Simulation summary

According to DFT (PBE), rhombohedral cerium praseodymium aluminum oxide (CePrAl$_2$O$_6$) in R32 has a unit-cell volume (hexagonal axes, Z = 3) of 330.3 Å³.
At the DFT (PBEsol) level, GaAl2P2N in Imm2 shows a conventional cell volume of 200.5 Å³, a number of formula units Z of 2 and a volume per atom of 16.71 Å³.
At the PBE+D3(BJ) level, tetragonal mercury lead fluoride (HgPbF$_6$) in P4/mmm shows a volume of the unit cell (Z = 1) of 171.2 Å³.
According to DFT (PBE), delta-WN in P-6m2 has a conventional cell volume of 20.72 Å³, a number of formula units Z of 1 and a volume per atom of 10.36 Å³.
At the r2SCAN meta-GGA level, cubic silver vanadium selenide (Ag$_3$VSe$_4$) in P-43m shows a unit-cell volume (Z = 1) of 233.8 Å³.
At the r2SCAN+rVV10 level, InTiPSe₅ in C2/m, #12 shows a unit cell volume of 861.8 Å³ and a number of atoms in the cell of 32.
According to DFT (PBEsol), tetragonal CdAg$_2$SiSe$_4$ in I-4 has a unit-cell volume (16 atoms) of 400.5 Å³.
At the PET-MAD-S 1.6 (machine-learned potential) level, rhombohedral gallium aluminum antimonide (GaAlSb$_2$) in R3m shows a volume of the unit cell (hexagonal axes) of 350.9 Å³ and a number of formula units Z of 3.
According to DFT (PBEsol), MgCdTe2 in Cm has a unit cell volume of 540.0 Å³, a number of formula units Z of 4 and a volume per atom of 33.75 Å³.
At the DFT (PBEsol) level, orthorhombic tungsten antimonide (WSb$_2$) in Pnnm shows a cell volume (Z = 2) of 135.4 Å³.
According to vdW-DF3-opt2, monoclinic sodium antimonide (NaSb) in P2$_1$/c has a unit-cell volume of 469.4 Å³, a number of formula units Z of 8 and a volume per atom of 29.34 Å³.
At the SevenNet-0 (machine-learned potential) level, cubic barium ruthenium indium oxide (Ba$_2$RuInO$_6$) in Fm-3m (remark: not the ground state) shows a volume of the unit cell of 577.4 Å³ and a number of atoms in the cell of 40.
According to PET-MAD-S 1.6 (machine-learned potential), MgScPtCu in F-43m has a unit cell volume (16 atoms) of 260.2 Å³ and a volume per atom of 16.26 Å³.
At the r2SCAN+rVV10 level, triclinic Hg$_3$B$_2$O$_6$ in P-1 shows a conventional cell volume (Z = 1) of 160.6 Å³ and a volume per atom of 14.60 Å³.
At the r2SCAN meta-GGA level, tetragonal Ni-Au-Ga compound Ni$_4$AuGa$_3$ in P4/mmm shows a volume of the conventional unit cell (8 atoms) of 99.52 Å³.
At the r2SCAN meta-GGA level, SrRuO3 in Cmcm shows a unit cell volume (20 atoms) of 243.0 Å³.